DFT results

We ran r²SCAN+U on Cr14MoO24 (space group No. 2) and found that its volume of the conventional unit cell (Z = 1) is 392.7 Å³. We ran PET-OMat-S (machine-learned potential) on Ga2Al2TeSe5 (space group P1) and found that its volume of the conventional unit cell (10 atoms) is 270.9 Å³. When lead zirconate titanate 50/50 (Pb2ZrTiO6) (space group No. 99) is calculated with PBE0, the volume of the conventional unit cell is 137.6 Å³ and the number of atoms in the cell is 10. When Mg3SbP (space group No. 148) is calculated with r²SCAN+rVV10, the volume of the conventional unit cell (hexagonal axes) is 717.6 Å³ and the number of formula units Z is 6. We ran DFT-r2SCAN on CaGa4O7 (space group No. 15) and found that its volume of the conventional unit cell is 649.4 Å³ and its number of formula units Z is 4. When Ga2Si2O7 (space group No. 15) is calculated with r²SCAN+rVV10, the volume of the conventional unit cell is 479.6 Å³, the number of formula units Z is 4 and the volume per atom is 10.90 Å³. We ran DFT-r2SCAN on strontium monoaluminate (SrAl2O4) (space group No. 5) and found that its volume of the conventional unit cell (28 atoms) is 403.2 Å³. When Li2TaNbO6 (space group No. 148) is calculated with PET-OMat-S (machine-learned potential), the volume of the conventional unit cell (hexagonal axes, 30 atoms) is 328.7 Å³. When MnV (space group No. 221) is calculated with CHGNet 0.3.0 (machine-learned potential), the volume of the conventional unit cell is 23.85 Å³ and the number of atoms in the cell is 2. When Lu2B4O9 (space group No. 7) is calculated with DFT-r2SCAN, the volume of the conventional unit cell is 307.5 Å³, the number of formula units Z is 2 and the volume per atom is 10.25 Å³. When Ti2WMoCo8 (space group No. 156) is calculated with r²SCAN+rVV10 (remark: doubtful), the volume of the conventional unit cell is 146.6 Å³ and the number of formula units Z is 1. We ran DFT-r2SCAN on barium ruthenium trioxide (BaRuO3) (space group No. 156) and found that its volume of the conventional unit cell is 146.4 Å³, its number of atoms in the cell is 10 and its volume per atom is 14.64 Å³. When MnCo3Ga4 (space group I4/mmm) is calculated with DFT-r2SCAN, the volume of the conventional unit cell is 197.0 Å³ and the number of atoms in the cell is 16. When InGa4N4Sb (space group No. 160) is calculated with PET-OMAD-S (machine-learned potential), the volume of the conventional unit cell (hexagonal axes) is 447.9 Å³ and the number of formula units Z is 3. We ran r²SCAN+D3(BJ) on Mo4S6TeSe (space group Pm) and found that its volume of the conventional unit cell is 228.5 Å³ and its number of formula units Z is 1. We ran DFT-r2SCAN on GaSiO3 (space group No. 162) and found that its volume of the conventional unit cell (10 atoms) is 114.8 Å³ and its volume per atom is 11.48 Å³. When HgGaSbTe (space group Pmm2) is calculated with r²SCAN+rVV10, the volume of the conventional unit cell (4 atoms) is 126.6 Å³ and the volume per atom is 31.65 Å³. When Cu5PdIrTe7 (space group No. 160) is calculated with r²SCAN+rVV10, the volume of the conventional unit cell (hexagonal axes) is 861.4 Å³, the number of formula units Z is 3 and the volume per atom is 20.51 Å³. We ran vdW-DF-cx on MoPt2-type VPt2 and found that its volume of the conventional unit cell (Z = 2) is 85.56 Å³ and its volume per atom is 14.26 Å³. When tantalum tetratelluride (TaTe4) (space group No. 124) is calculated with optB86b-vdW, the volume of the conventional unit cell (10 atoms) is 294.6 Å³ and the volume per atom is 29.46 Å³. We ran PET-MAD-S 1.6+D3(BJ) (machine-learned potential) on InTeF (space group No. 2) and found that its volume of the conventional unit cell is 153.6 Å³ and its number of formula units Z is 2. We ran DFT-r2SCAN on CsLiSe2 (space group No. 140) and found that its volume of the conventional unit cell (16 atoms) is 528.5 Å³ and its volume per atom is 33.03 Å³. When ThIrTe (space group No. 129) is calculated with r²SCAN+rVV10, the volume of the conventional unit cell (6 atoms) is 154.3 Å³. When Bi3B5O12 (space group No. 62) is calculated with r²SCAN+rVV10, the volume of the conventional unit cell is 928.0 Å³ and the number of formula units Z is 4. When BiSbSeTe2 (space group C2/m) is calculated with PET-MAD-S 1.6+D3(BJ) (machine-learned potential), the volume of the conventional unit cell is 634.5 Å³, the number of atoms in the cell is 20 and the volume per atom is 31.73 Å³. When LiPbInSe3 (space group No. 63) is calculated with r²SCAN+rVV10, the volume of the conventional unit cell is 557.0 Å³, the number of atoms in the cell is 24 and the volume per atom is 23.21 Å³. We ran DFT-PBEsol on CsCd4Bi3 (space group P4/mmm) and found that its volume of the conventional unit cell is 258.6 Å³ and its number of atoms in the cell is 8. When CrMo2CN2 (space group No. 187) is calculated with DFT-r2SCAN, the volume of the conventional unit cell is 57.02 Å³ and the number of formula units Z is 1. We ran r²SCAN+rVV10 on Pt2CrO7 (space group No. 186) and found that its volume of the conventional unit cell (Z = 2) is 273.0 Å³. We ran GFN1-xTB (tight binding) on Ni4Si3Ge (space group No. 6) (remark: doubtful: it relaxed to a cell whose proportions differ from the given one's by over 8%) and found that its volume of the conventional unit cell is 110.5 Å³ and its number of formula units Z is 1. We ran DFT-r2SCAN on Ni7Al12 (space group No. 2) and found that its volume of the conventional unit cell is 247.8 Å³, its number of atoms in the cell is 19 and its volume per atom is 13.04 Å³. We ran SevenNet-l3i5 (machine-learned potential) on Ce3ZrO8 (space group Pm-3m) and found that its volume of the conventional unit cell is 156.2 Å³, its number of formula units Z is 1 and its volume per atom is 13.02 Å³.